[r2SCAN meta-GGA] Y3Au2Zn9 [Immm]: interband imaginary permittivity ε″ at 3 eV = 9.7, interband imaginary permittivity ε″ at 5 eV = 7.8
[r2SCAN meta-GGA] Ti8Si [I4/mmm]: interband imaginary permittivity ε″ at 0.5 eV = 111, interband imaginary permittivity ε″ at 0.75 eV = 69, interband imaginary permittivity ε″ at 1 eV = 46, interband imaginary permittivity ε″ at 1.25 eV = 32, interband imaginary permittivity ε″ at 1.5 eV = 25, interband imaginary permittivity ε″ at 2 eV = 18
[r2SCAN meta-GGA] Pt2ZrAl [Pnma]: interband imaginary permittivity ε″ at 3 eV = 17, interband imaginary permittivity ε″ at 5 eV = 8.5
[r2SCAN meta-GGA] Nb3CrGa2C2 [P3m1]: interband imaginary permittivity ε″ at 0.5 eV = 55, interband imaginary permittivity ε″ at 0.75 eV = 42, interband imaginary permittivity ε″ at 1 eV = 32, interband imaginary permittivity ε″ at 1.25 eV = 26, interband imaginary permittivity ε″ at 1.5 eV = 22, interband imaginary permittivity ε″ at 2 eV = 20
[r2SCAN meta-GGA] NbSn [Cmcm]: interband imaginary permittivity ε″ at 3 eV = 16, interband imaginary permittivity ε″ at 5 eV = 12
[r2SCAN meta-GGA] Ni3PtAl4 [R3]: interband imaginary permittivity ε″ at 0.5 eV = 17, interband imaginary permittivity ε″ at 0.75 eV = 50, interband imaginary permittivity ε″ at 1 eV = 41, interband imaginary permittivity ε″ at 1.25 eV = 33, interband imaginary permittivity ε″ at 1.5 eV = 27, interband imaginary permittivity ε″ at 2 eV = 15
[r2SCAN meta-GGA] Au7Zn2Al [P3m1]: interband imaginary permittivity ε″ at 3 eV = 5.4, interband imaginary permittivity ε″ at 5 eV = 4.2
[r2SCAN meta-GGA] Mn7SnN2 [P4/mmm]: interband imaginary permittivity ε″ at 3 eV = 12, interband imaginary permittivity ε″ at 5 eV = 8.4
[r2SCAN meta-GGA] TaPdCu [P-6m2]: interband imaginary permittivity ε″ at 3 eV = 20, interband imaginary permittivity ε″ at 5 eV = 8.6
[r2SCAN meta-GGA] CaYAu2 [Amm2]: interband imaginary permittivity ε″ at 0.5 eV = 71, interband imaginary permittivity ε″ at 0.75 eV = 62, interband imaginary permittivity ε″ at 1 eV = 40, interband imaginary permittivity ε″ at 1.25 eV = 26, interband imaginary permittivity ε″ at 1.5 eV = 16, interband imaginary permittivity ε″ at 2 eV = 9.4
[r2SCAN meta-GGA] La2Ru2B2C [C2/m]: interband imaginary permittivity ε″ at 3 eV = 13, interband imaginary permittivity ε″ at 5 eV = 8.1
[r2SCAN meta-GGA] CaLaPd4 [F-43m]: interband imaginary permittivity ε″ at 3 eV = 17, interband imaginary permittivity ε″ at 5 eV = 7.5
[r2SCAN meta-GGA] BaCa2Ga2Al3 [P63/mmc]: interband imaginary permittivity ε″ at 0.5 eV = 23, interband imaginary permittivity ε″ at 0.75 eV = 36, interband imaginary permittivity ε″ at 1 eV = 45, interband imaginary permittivity ε″ at 1.25 eV = 32, interband imaginary permittivity ε″ at 1.5 eV = 24, interband imaginary permittivity ε″ at 2 eV = 22
[r2SCAN meta-GGA] Sc4NiPd [F-43m]: interband imaginary permittivity ε″ at 3 eV = 10, interband imaginary permittivity ε″ at 5 eV = 5.5
[r2SCAN meta-GGA] Sc2CoAuC [P4/mmm]: interband imaginary permittivity ε″ at 0.5 eV = 58, interband imaginary permittivity ε″ at 0.75 eV = 38, interband imaginary permittivity ε″ at 1 eV = 25, interband imaginary permittivity ε″ at 1.25 eV = 18, interband imaginary permittivity ε″ at 1.5 eV = 13, interband imaginary permittivity ε″ at 2 eV = 12
[r2SCAN meta-GGA] CoNi [P-6m2]: interband imaginary permittivity ε″ at 3 eV = 12, interband imaginary permittivity ε″ at 5 eV = 4.2